## BaPoTeO6 (P312)
HSE06 results
theoretical electronic band gap: 4.01 eV

## La2ThSe5 (Pnma)
r²SCAN with spin–orbit coupling results
hole-band spin splitting: 0.00 meV
α (VB spin splitting): 0.00 eV Å
energy separation of the spin-split conduction bands: 0.00 meV
conduction-band spin-splitting coefficient α: 0.00 eV Å

## ReMo3S4Se2Te2 (P3m1)
LDA results
theoretical electronic band gap: 0.00 eV

## CaMg5 (Cmmm)
r²SCAN results
elastic tensor component C44: 25.6 GPa
elastic tensor component C55: 21.7 GPa
elastic tensor component C66: 35.6 GPa

## HfZrC (C2/m)
r²SCAN results
remark: 67% if the elements aren't told apart
fraction of the Wulff shape covered by the predominant {hkl} family: 46 %

## Zr2GaAl2 (Fdd2)
r²SCAN results
average Bader volume of Zr: 16.8 Å³
average Bader volume of Ga: 22.2 Å³
average Bader volume of Al: 18.1 Å³

## YRu2Ge2 (101) (I4/mmm), Ge termination above Ru
r²SCAN results
electron work function: 4.69 eV

## HfVSnS6 (Cm), sheet, 1 layer
HSE06+D3(BJ) results
net spin moment: 0.11 μB/atom

## As21Si15Te64 glass
r²SCAN+rVV10 results
remark: a learned potential made the glass; its conductivities tend to be high
Cahill-Pohl minimum thermal conductivity at 300 K: 0.23 W/(m K)
Cahill-Pohl minimum thermal conductivity at high temperature: 0.24 W/(m K)
longitudinal speed of sound: 2.16 km s⁻¹
shear wave speed: 1.17 km s⁻¹

## Ca2La4CoNi3 (Cm), (001) in-plane biaxial strain of -2%
PBEsol results
remark: without LO-TO splitting
highest phonon wavenumber at q = 0 (without LO–TO splitting): 180 cm⁻¹

## FeSi-type chromium monosilicide, -4.5% strain along [110], no Poisson relaxation
BEEF-vdW results
electronic density of states near the Fermi level (within about 0.2 eV): 1.048 states/eV per atom
E(ε) − E(0): 32.31 meV per atom
uniaxial normal stress (compression negative): -19.64 GPa

## InGaTe3 (Cmc2_1), +4.5% strain along [100], no Poisson relaxation
r²SCAN+rVV10 results
E(ε) − E(0): 13.10 meV per atom
uniaxial normal stress (compression negative): 2.712 GPa